First-principles data

Q: What does r2SCAN+rVV10 with HSE06 band edges give for barium hexafluorogermanate (11-20) covered by bismuth selenide (0001)?
A: The VBO (Bi$_{2}$Se$_{3}$ − BaGeF$_{6}$) is 4.89 eV.

Task: estimate the r2SCAN+rVV10 with HSE06 band edges result for P-3m1 SrZn2As2(10-11) on Fm-3m CaSe(100).
Answer: VBO (SrZn$_{2}$As$_{2}$ − CaSe) 1.53 eV and CBO (SrZn$_{2}$As$_{2}$ − CaSe) -0.22 eV

Task: estimate the r2SCAN+rVV10 with HSE06 band edges result for Pm-3m TlBr(110) on Cm ScAl3N4(010) [wurtzite (11-20)].
Answer: VBO (TlBr − ScAl$_{3}$N$_{4}$) 0.223 eV and CBO (TlBr − ScAl$_{3}$N$_{4}$) -2.97 eV

Task: estimate the r2SCAN+rVV10 with HSE06 band edges result for cesium peroxide (010) covered by ε-GaSe(0001).
Answer: VBO (GaSe − CsO) -0.89 eV and CBO (GaSe − CsO) -2.34 eV